DFT results

With BEEF-vdW, we obtain for monoclinic TaPt$_{2}$S$_{5}$Te (Cm, monoclinic) a unit cell volume of 406.5 Å³ and a number of formula units Z of 2.
Calculations on rhombohedral ordered In$_{0.4}$Al$_{0.6}$N (R3m, rhombohedral) with r2SCAN+D3(BJ) yield a cell volume (hexagonal axes) of 368.5 Å³, a number of atoms in the cell of 30 and a volume per atom of 12.28 Å³.
With HSE06 hybrid DFT, we obtain for tetragonal SnCdHg$_{2}$S$_{4}$ (I$\bar{4}$, tetragonal) a cell volume (Z = 2) of 444.2 Å³.
Calculations on monoclinic Li$_{3}$AgAu$_{2}$Te$_{3}$ (C2/m, monoclinic) with r2SCAN meta-GGA yield a conventional cell volume (36 atoms) of 937.1 Å³.
Calculations on trigonal ordered Sn$_{0.75}$Si$_{0.75}$Ge$_{0.5}$C (P3m1, trigonal) with DFT-LDA yield a cell volume V (12 atoms) of 195.8 Å³ and a volume per atom of 16.32 Å³.
With r2SCAN meta-GGA, we obtain for tetragonal SmBi$_{2}$O$_{4}$Cl (P4/mmm, tetragonal) a conventional cell volume of 137.5 Å³, a number of atoms in the cell of 8 and a volume per atom of 17.19 Å³.
Calculations on orthorhombic tin (Cmcm, orthorhombic) with GFN1-xTB (tight binding) yield a unit cell volume of 892.2 Å³, a number of atoms in the cell of 24 and a volume per atom of 37.18 Å³.
With r2SCAN meta-GGA, we obtain for tetragonal Y$_{2}$Pt$_{4}$Ga$_{3}$Sn (P$\bar{4}$m2, tetragonal) a unit cell volume of 189.4 Å³ and a number of atoms in the cell of 10.
With r2SCAN+U, we obtain for monoclinic V$_{4}$O$_{7}$F (Cm, monoclinic) a volume of the conventional unit cell (24 atoms) of 247.2 Å³.
Calculations on zircon-type yttrium arsenate with GGA-PBE yield a cell volume of 323.8 Å³ and a number of atoms in the cell of 24.
With r2SCAN+rVV10, we obtain for monoclinic GaGeBi$_{2}$ (Pm, monoclinic) a conventional cell volume (Z = 20) of 2457 Å³ and a volume per atom of 30.71 Å³.
With rigid-ion Morse (force field), we obtain for anatase-type SnO2 (I41/amd) a volume of the unit cell of 158.7 Å³ and a number of atoms in the cell of 12.
With r2SCAN+SOC, we obtain for rhombohedral TaW$_{2}$B$_{6}$ (R$\bar{3}$m, rhombohedral) a conventional cell volume (hexagonal axes) of 240.2 Å³ and a number of formula units Z of 3.
With r2SCAN meta-GGA, we obtain for rhombohedral Cu$_{2}$NiAu$_{3}$Ag$_{3}$In$_{6}$ (R3, rhombohedral) a conventional cell volume (hexagonal axes) of 873.7 Å³ and a number of atoms in the cell of 45.
Calculations on monoclinic SrMg$_{3}$GeN$_{4}$ (Cm, monoclinic) with r2SCAN meta-GGA yield a volume of the conventional unit cell (Z = 2) of 236.2 Å³ and a volume per atom of 13.12 Å³.
Calculations on cubic sodium hexafluoroindate (Fm$\bar{3}$m, cubic) with SCAN yield a volume of the unit cell (Z = 4) of 587.8 Å³ and a volume per atom of 14.69 Å³.
With r2SCAN+rVV10, we obtain for orthorhombic PoTe$_{2}$ (Pnnm, orthorhombic) a cell volume V of 235.4 Å³, a number of formula units Z of 2 and a volume per atom of 39.23 Å³.
With GGA-PBE, we obtain for SmNi₂Sn₂ (P2₁/m, no. 11) a volume of the conventional unit cell (10 atoms) of 199.1 Å³ and a volume per atom of 19.91 Å³.
Calculations on orthorhombic TaFeGe (Pnma, orthorhombic) with r2SCAN meta-GGA yield a unit-cell volume of 174.4 Å³ and a number of atoms in the cell of 12.
With HSE06+D3(BJ), we obtain for monoclinic C$_{7}$H$_{11}$NO$_{4}$ (P2$_{1}$, monoclinic) a volume of the conventional unit cell of 369.0 Å³ and a number of formula units Z of 2.
Calculations on hexagonal K$_{4}$Na$_{2}$BiAs (P$\bar{6}$m2, hexagonal) with r2SCAN+rVV10 yield a unit cell volume of 281.3 Å³ and a number of formula units Z of 1.
With r2SCAN meta-GGA, we obtain for monoclinic Pb$_{5}$CdS$_{6}$ (C2/m, monoclinic) a unit cell volume of 615.2 Å³ and a number of atoms in the cell of 24.
With r2SCAN meta-GGA, we obtain for tetragonal CsMgSb (P4/nmm, tetragonal) a conventional cell volume of 220.1 Å³ and a number of atoms in the cell of 6.
With GGA-PBEsol, we obtain for orthorhombic Pb$_{3}$CdTe$_{4}$ (Imma, orthorhombic) a unit-cell volume (Z = 4) of 1021 Å³.
Calculations on triclinic Na$_{3}$Ni$_{10}$O$_{20}$ (P$\bar{1}$, triclinic) with r2SCAN+rVV10 yield a unit-cell volume (33 atoms) of 374.9 Å³.
With GGA-PBEsol, we obtain for rhombohedral La$_{2}$AlGaO$_{6}$ (R$\bar{3}$, rhombohedral) a conventional cell volume (hexagonal axes) of 337.3 Å³ and a number of formula units Z of 3.
With GGA-PBEsol, we obtain for monoclinic BaSrZnAsSb (Pm, monoclinic) a volume of the conventional unit cell of 318.3 Å³ and a number of formula units Z of 2.
Calculations on monoclinic Ge$_{5}$As$_{4}$ (C2/m, monoclinic) with r2SCAN meta-GGA yield a conventional cell volume of 946.4 Å³ and a number of atoms in the cell of 36.
With PET-OMat-S (machine-learned potential), we obtain for hexagonal YIrP (P$\bar{6}$m2, hexagonal) a unit cell volume of 56.98 Å³ and a number of atoms in the cell of 3.
With r2SCAN meta-GGA, we obtain for monoclinic NaHg$_{2}$ScO$_{4}$ (C2/m, monoclinic) a unit cell volume (16 atoms) of 236.0 Å³.
With r2SCAN meta-GGA, we obtain for cubic GdTaOs$_{2}$ (Fm$\bar{3}$m, cubic) a unit cell volume of 282.6 Å³, a number of formula units Z of 4 and a volume per atom of 17.66 Å³.
With r2SCAN meta-GGA, we obtain for orthorhombic GdGa$_{4}$ (Imma, orthorhombic) a unit-cell volume (Z = 4) of 378.4 Å³ and a volume per atom of 18.92 Å³.